1. SrCoSi (P4/nmm): TPSS unit cell volume (Z = 2) 135.1 Å³, volume per atom 22.52 Å³
2. Ti3Mn (Immm): r2SCAN unit cell volume 121.1 Å³, number of formula units Z 2
3. Sr2PbSnO6 (P4/mmm): SevenNet-l3i5 (machine-learned potential) unit cell volume (10 atoms) 148.7 Å³
4. Au3In2Bi (P63mc): r2SCAN unit cell volume (Z = 2) 282.8 Å³
5. TiNBr (Pca21): r2SCAN+rVV10 unit cell volume 274.3 Å³, number of atoms in the cell 12, volume per atom 22.86 Å³
6. SrAs (Immm): PBEsol unit cell volume (8 atoms) 254.5 Å³, volume per atom 31.82 Å³
7. Ba5Hf4TaN10 (P4/n): r2SCAN+rVV10 unit cell volume 700.0 Å³, number of formula units Z 2, volume per atom 17.50 Å³
8. MgGeO3 (C2/m): MACE-MPA-0+D3(BJ) (machine-learned potential) unit cell volume (20 atoms) 204.2 Å³
9. Ni2Bi (Pnma): r2SCAN+rVV10 unit cell volume 181.9 Å³, number of atoms in the cell 12, volume per atom 15.16 Å³
10. SnSbCl (P3m1): PBEsol unit cell volume 88.64 Å³, number of formula units Z 1
11. AgZnPS4 (Pna21): r2SCAN unit cell volume 585.8 Å³, number of atoms in the cell 28
12. 1T-CoSe2: r2SCAN+rVV10 unit cell volume 53.31 Å³, number of formula units Z 1
13. LiCu3TiS4 (P-43m): HSE06 unit cell volume (9 atoms) 168.1 Å³, volume per atom 18.68 Å³
14. RuGe2 (C2/m): r2SCAN unit cell volume (12 atoms) 186.7 Å³, volume per atom 15.56 Å³
15. HfPd5Sb2 (I4/mmm): r2SCAN unit cell volume (16 atoms) 322.9 Å³, volume per atom 20.18 Å³
16. Mo3AlSi5 (C2): r2SCAN unit cell volume 244.3 Å³, number of atoms in the cell 18